Formula  Space group  System  Method  Result
wurtzite MgSe  #186  vanadium at the magnesium position  r2SCAN+rVV10 with HSE06 band edges  zero-phonon line (ZPL) for hole capture at q = 0 1.98 eV; Franck-Condon shift dFC for capture of a hole by a center of charge 0 0.51 eV; average phonon energy ⟨ħω⟩ for hole trapping at a defect of charge 0 27 meV; lower-bound Huang-Rhys factor for capture of a hole by the defect with charge 0 18.8; classical nonradiative hole-trapping barrier (defect charge 0 before capture) 1.05 eV; PL band maximum ħω_max for radiative capture of a VBM hole in charge state 0 1.47 eV
Mg2Ir2Ge  P4/mbm  -  r²SCAN  ρλ along the worst axis 23.1 ×10⁻¹⁶ Ω m²
Mg2CdTeSe2  #36  -  r2SCAN+rVV10  cell volume per atom 28.9 Å^3/atom
Au3InSn  #11  -  r²SCAN  nearest-neighbour Au–Sn distance 2.73 angstrom; nearest-neighbour Au–In distance 2.75 angstrom